First-principles data

Cs3Eu4Cl12 (Im-3, #204) was studied in r2SCAN+rVV10, where its density of states at the Fermi energy equals 0.89 per eV per atom.
Within r²SCAN, MnCu3 (P63/mmc) is found to have a net spin moment of 0.00 μB per atom.